## Nb5B2As in I4/mcm
r²SCAN results
permittivity at 633 nm (ε1): 3.4
permittivity at 633 nm (ε2): 22

## Ta2VB4 in Immm
r²SCAN results
permittivity at 633 nm (ε1): 2.0
permittivity at 633 nm (ε2): 19

## BaSrInGa in Amm2
r²SCAN results
permittivity at 633 nm (ε1): 0.99
permittivity at 633 nm (ε2): 15

## ScPd14In in P4/mmm
r²SCAN results
permittivity at 633 nm (ε1): -9.9
permittivity at 633 nm (ε2): 19